{"compound": "α-MgSO4", "system": "temp. 600 K", "method": "DFT-r2SCAN", "frequency below which heat is carried in 100 nm grains (50%) [cm-1]": 128, "frequency below which heat is carried in 100 nm grains (90%) [cm-1]": 321}
{"compound": "In1 La1 S3", "space_group": "Pnma, No. 62", "system": "temp. 600 K", "method": "DFT-r2SCAN", "frequency below which heat is carried in 100 nm grains (50%) [cm-1]": 52, "frequency below which heat is carried in 100 nm grains (90%) [cm-1]": 153}